{"compound": "CdZnSe2", "space_group": "R3m, No. 160", "method": "PBEsol+D3", "volume of the unit cell (hexagonal axes, 12 atoms) [Å³]": 301.1}
{"compound": "GaAlSbAs", "space_group": "P1, No. 1", "method": "DFT-PBEsol", "volume of the unit cell [Å³]": 103.2, "number of formula units Z": 1}
{"compound": "Rb2YScS4", "space_group": "P-3m1, No. 164", "method": "DFT-r2SCAN", "volume of the unit cell [Å³]": 206.8, "number of atoms in the cell": 8}
{"compound": "Mg3Au2Ga4", "space_group": "C2/m, No. 12", "method": "DFT-r2SCAN", "volume of the unit cell (Z = 2) [Å³]": 331.4}
{"compound": "niobium(II) oxide", "space_group": "Pm-3m, No. 221", "method": "DFT-r2SCAN", "volume of the unit cell (Z = 3) [Å³]": 75.01, "volume per atom [Å³]": 12.50}
{"compound": "MgCuZn", "space_group": "Imma, No. 74", "method": "DFT-PBEsol", "volume of the unit cell (Z = 4) [Å³]": 176.3}
{"compound": "YPd2Sb", "space_group": "Fm-3m, No. 225", "method": "DFT-r2SCAN", "volume of the unit cell [Å³]": 310.7, "number of formula units Z": 4, "volume per atom [Å³]": 19.42}
{"compound": "GdAuIn4", "space_group": "Cmcm", "method": "PBE+U", "volume of the unit cell (24 atoms) [Å³]": 600.0, "volume per atom [Å³]": 25.00}
{"compound": "As", "space_group": "Pm-3m", "method": "DFT-r2SCAN", "volume of the unit cell (1 atom) [Å³]": 19.83}
{"compound": "Y2Ni3TlGe4", "space_group": "P-4m2", "method": "MACE-MPA-0 (machine-learned potential)", "volume of the unit cell [Å³]": 179.1, "number of atoms in the cell": 10}
{"compound": "Mg2Cd2HgTe2Se3", "space_group": "P1, No. 1", "method": "DFT-PBEsol", "volume of the unit cell [Å³]": 299.2, "number of formula units Z": 1, "volume per atom [Å³]": 29.92}
{"compound": "SRO327", "space_group": "I4/mmm, No. 139", "method": "DFT-PBEsol", "remark": "doubtful: the run may have ended in a false, metastable or unconverged electronic or spin state", "volume of the unit cell [Å³]": 309.1, "number of atoms in the cell": 24}
{"compound": "Ir2In2Al", "space_group": "C2/m, No. 12", "method": "DFT-PBEsol", "volume of the unit cell (Z = 2) [Å³]": 175.4}
{"compound": "AcAuSn", "space_group": "F-43m, No. 216", "method": "DFT-r2SCAN", "volume of the unit cell (Z = 4) [Å³]": 368.3}
{"compound": "Sr5Bi2O2", "space_group": "P4/mmm, No. 123", "method": "MS0", "volume of the unit cell [Å³]": 263.3, "number of atoms in the cell": 9, "volume per atom [Å³]": 29.25}
{"compound": "Mg10LiPb", "space_group": "P-62m, No. 189", "method": "DFT-PBE", "volume of the unit cell [Å³]": 278.4, "number of atoms in the cell": 12, "volume per atom [Å³]": 23.20}
{"compound": "delafossite LuAgO2", "method": "DFT-PBEsol", "volume of the unit cell (hexagonal axes, 12 atoms) [Å³]": 184.2}
{"compound": "KVOBr3Cl", "space_group": "P1", "method": "optPBE-vdW", "volume of the unit cell [Å³]": 187.6, "number of formula units Z": 1}
{"compound": "TiCoPtAl", "space_group": "F-43m", "method": "WC", "volume of the unit cell [Å³]": 219.8, "number of atoms in the cell": 16}
{"compound": "zinc blende manganese monotelluride", "method": "DFT-HSE06", "volume of the unit cell (Z = 4) [Å³]": 264.5}
{"compound": "Au3AgIn4", "space_group": "R3, No. 146", "method": "DFT-PBEsol", "volume of the unit cell (hexagonal axes) [Å³]": 495.1, "number of formula units Z": 3}
{"compound": "WMoN", "space_group": "Imma, No. 74", "method": "GAM", "volume of the unit cell [Å³]": 146.0, "number of formula units Z": 4, "volume per atom [Å³]": 12.17}
{"compound": "Nb3AsP2", "space_group": "Cc", "method": "optB88-vdW", "volume of the unit cell [Å³]": 405.9, "number of formula units Z": 4}
{"compound": "Sr4Zn3HgAs4", "space_group": "P1, No. 1", "method": "PBE0", "volume of the unit cell [Å³]": 315.4, "number of atoms in the cell": 12}
{"compound": "SrAgBi", "space_group": "I41md", "method": "PET-OMat-S (machine-learned potential)", "volume of the unit cell (Z = 4) [Å³]": 389.0}
{"compound": "Hg2InBi5", "space_group": "Cm", "method": "r²SCAN+rVV10", "volume of the unit cell [Å³]": 481.3, "number of formula units Z": 2, "volume per atom [Å³]": 30.08}
{"compound": "TlY(SO4)2", "space_group": "C2/m, No. 12", "method": "DFT-r2SCAN", "volume of the unit cell [Å³]": 408.2, "number of formula units Z": 2}
{"compound": "L12 Pt3Sn", "space_group": "Pm-3m, No. 221", "method": "DFT-r2SCAN", "volume of the unit cell [Å³]": 65.40, "number of atoms in the cell": 4}
{"compound": "InAl5P6", "space_group": "C222, No. 21", "method": "DFT (LDA)", "volume of the unit cell [Å³]": 500.1, "number of atoms in the cell": 24}
{"compound": "Cs2MgAu4", "space_group": "Pnma, No. 62", "method": "DFT-r2SCAN", "volume of the unit cell [Å³]": 912.2, "number of atoms in the cell": 28}
{"compound": "B1 tantalum(IV) carbide", "method": "CHGNet 0.3.0 (machine-learned potential)", "volume of the unit cell [Å³]": 90.20, "number of formula units Z": 4, "volume per atom [Å³]": 11.27}
{"compound": "Pb2SnI6", "space_group": "P-3m1", "method": "r²SCAN+rVV10", "volume of the unit cell (Z = 1) [Å³]": 375.9}